Q: What does DFT-r2SCAN give for BiRhNa (P4/nmm, tetragonal)?
A: The energy above hull is 25 meV/atom, the cohesive energy is 3.22 eV/atom, the states at Fermi level is 0.75 per eV per atom, the unenhanced Sommerfeld coefficient is 5.28 mJ/(mol K²), the density is 8.01 g/cm³ and the formation energy with spin-orbit coupling is -0.255 eV/atom.

Task: estimate the DFT-r2SCAN result for Y10Si3Se7 (C2/m, monoclinic).
Answer: energy above hull 0.0 meV/atom, cohesive energy 5.43 eV/atom, states at Fermi level 0.33 per eV per atom, unenhanced Sommerfeld coefficient 15.4 mJ/(mol K²) and density 5.19 g/cm³